Computed values

HSE06 hybrid DFT gives V(Mg)-B(Mg) in MgO (Fm-3m, cubic) (remark: at or just beyond a band edge in HSE06) a transition level (-/3-) above Ev of 6.82 eV and a transition level (-/3-) below Ec of -0.28 eV. DD-RSH-CAM gives V(Se) in B4 MgSe (remark: further charges may be stable) a transition level (2+/0) above Ev of 2.83 eV, a transition level (2+/0) below Ec of 1.80 eV, an acceptor level (0/-) above Ev of 4.48 eV and an acceptor level (0/-) below Ec of 0.15 eV. HSE06 hybrid DFT gives Cl(O) in kieserite (MgSO₄·H₂O) (Wyck. 4e, frac. coords [0, 0.88, 0.25]) a transition level (+/-) above Ev of 4.13 eV and a transition level (+/-) below Ec of 3.54 eV. r²SCAN with HSE06 band edges predicts that Si(Ti) in rutile TiO₂ (P4₂/mnm, tetragonal) has a donor level (+/0) above Ev of 0.28 eV and a donor level (+/0) below Ec of 3.10 eV. HSE06 hybrid DFT predicts that V(O)-V(O) in cubic Y₂O₃ (Ia-3, cubic) has a transition level (4+/3+) above Ev of 2.49 eV, a transition level (4+/3+) below Ec of 3.17 eV, a triple donor level (3+/2+) above Ev of 2.72 eV, a triple donor level (3+/2+) below Ec of 2.94 eV, a double donor level (2+/+) above Ev of 3.66 eV and a double donor level (2+/+) below Ec of 2.00 eV. DD-RSH-CAM gives Al(Ge) in BaGeTeO₆ (P312, trigonal) (remark: further charges may be stable) an acceptor level (0/-) above Ev of 2.79 eV and an acceptor level (0/-) below Ec of 4.26 eV. r²SCAN with HSE06 band edges gives Fe(Li) in Li₄GeO₄ (Cmcm, orthorhombic) (8g site at (0.15, 0.27, 0.25)) a double acceptor level (-/2-) above Ev of 5.94 eV. r²SCAN with HSE06 band edges gives V(Ge) in CdBeGe₂P₄ (I-4, tetragonal) (Wyckoff site 2b, x = 0, y = 0, z = 0.5) (remark: further charges may be stable) a transition level (2+/0) above Ev of 0.06 eV, a transition level (2+/0) below Ec of 1.66 eV, a transition level (0/2-) above Ev of 1.71 eV and a transition level (0/2-) below Ec of 0.01 eV. HSE06 hybrid DFT gives Ta(Sr) in TaSrF₇ (P2₁/m, monoclinic) (remark: further charges may be stable) a triple donor level (3+/2+) above Ev of 5.18 eV, a triple donor level (3+/2+) below Ec of 2.66 eV, a double donor level (2+/+) above Ev of 6.27 eV and a double donor level (2+/+) below Ec of 1.57 eV. DD-RSH-CAM predicts that Zn(Te) in ordered Mg₀.₇₅Zn₀.₂₅Te (P-43m, cubic) (remark: further charges may be stable) has a double acceptor level (-/2-) above Ev of 3.29 eV and a double acceptor level (-/2-) below Ec of 0.18 eV. HSE06 hybrid DFT gives Ti(Mo)-P(S) in 2H-MoS₂ (P6₃/mmc, hexagonal) (remark: at or just beyond a band edge in HSE06) an acceptor level (0/-) above Ev of -0.03 eV and an acceptor level (0/-) below Ec of 1.47 eV. DD-RSH-CAM predicts that Cl(Se) in In₃AsSe₃ (Cm, monoclinic) (Wyckoff site 2a, x = 0.18, y = 0, z = 0.09) has a donor level (+/0) above Ev of 1.15 eV and a donor level (+/0) below Ec of 0.01 eV.